Calculated properties

crystal; symmetry; functional; remark; result
KSb; P21/c; optB86b-vdW; -; "unit cell volume 599.8 Å³; number of atoms in the cell 16"
CsNaTlPO₄; I4̄, tetragonal; HSE06; -; "unit-cell volume 287.1 Å³; number of formula units Z 2"
CaYCu₂Ge₂; P3̄m1, trigonal; r²SCAN; doubtful: it relaxed to a cell whose proportions differ from the given one's by over 8%; "conventional cell volume 119.7 Å³; number of atoms in the cell 6"
Ba3Cr2O8; R-3m; r2SCAN+D3; -; "conventional cell volume (hexagonal axes) 604.5 Å³; number of formula units Z 3"
bismuth selenochloride; Pnma, orthorhombic; r2SCAN+rVV10; -; "unit cell volume (12 atoms) 334.8 Å³; volume per atom 27.90 Å³"
orthorhombic iron diselenide; -; optB86b-vdW; -; "conventional cell volume 98.58 Å³; number of atoms in the cell 6"
CaVHO₂; I4/mcm, tetragonal; r²SCAN; -; "volume of the unit cell (20 atoms) 210.8 Å³; volume per atom 10.54 Å³"
ScPb₂NbO₆; Pmm2, orthorhombic; SevenNet-l3i5 (machine-learned potential); -; unit-cell volume (Z = 1) 144.0 Å³
Tl₂ZnS₂; Ibam, orthorhombic; r2SCAN+rVV10; -; "unit-cell volume 511.8 Å³; number of formula units Z 4"
CdSe; Fm-3m; r²SCAN; -; unit-cell volume (8 atoms) 184.3 Å³
Mn₂Ti₃N₅; P4/mmm, tetragonal; r²SCAN; -; "unit cell volume (Z = 1) 124.7 Å³; volume per atom 12.47 Å³"
Hg₂PbSiP₄; I4̄, tetragonal; r²SCAN; -; "volume of the conventional unit cell 383.4 Å³; number of atoms in the cell 16"
CrGa₂Te₄; P3̄m1, trigonal; rVV10; -; unit-cell volume (Z = 1) 213.9 Å³
manganese hexafluorozirconate; R3̄, rhombohedral; PBEsol; -; "unit cell volume (hexagonal axes) 414.0 Å³; number of atoms in the cell 24"
PbSe; Cmcm; r2SCAN+rVV10; -; unit cell volume (Z = 4) 227.4 Å³
CsCl-type LaCd; Pm-3m; PBEsol; -; "volume of the unit cell 57.55 Å³; number of atoms in the cell 2"
IrNi2Cu2Al5; Cm; PBEsol; -; "unit-cell volume (20 atoms) 271.6 Å³; volume per atom 13.58 Å³"
ScCoSi; P4/nmm; r²SCAN; -; volume of the unit cell (Z = 2) 90.36 Å³
Pt₂STe₃; P3m1, trigonal; LDA; -; "unit cell volume (6 atoms) 132.2 Å³; volume per atom 22.03 Å³"
Ba₆Sr₅; Immm, orthorhombic; r²SCAN; -; "volume of the unit cell (Z = 2) 1392 Å³; volume per atom 63.28 Å³"
Sc2CuAl; Fm-3m; r²SCAN; -; "conventional cell volume (16 atoms) 295.4 Å³; volume per atom 18.46 Å³"
Pb₂MgS₂Se; P3m1, trigonal; PET-OMAD-S (machine-learned potential); -; "conventional cell volume 143.0 Å³; number of atoms in the cell 6"
ScCoB₄; Pbam, orthorhombic; r²SCAN; -; "unit cell volume 205.4 Å³; number of atoms in the cell 24; volume per atom 8.560 Å³"
wolframite-type scandium niobate; -; r²SCAN; -; "unit-cell volume 140.2 Å³; number of atoms in the cell 12"